Calculated properties

GaZnAsS (space group R3m, #160) / r2SCAN+rVV10 / formation energy from the elements -0.67 eV/atom
La3Pt3Zn (space group Cmcm) / r²SCAN / Bader volume averaged over La sites 22.3 Å³ / Bader volume averaged over Pt sites 27.4 Å³ / Bader volume averaged over Zn sites 17.2 Å³